Computed values

formula & space group & theory & dimensionless Fröhlich coupling strength for electrons & electron polaron stabilization energy [meV] & Frohlich coupling strength for holes & polaron binding energy for holes [meV] & average energy of the polar longitudinal-optic modes [meV] \\
\hline
Ag2W2O7 & P-1 & r²SCAN & 3.08 & 147 & 3.95 & 197 & 47 \\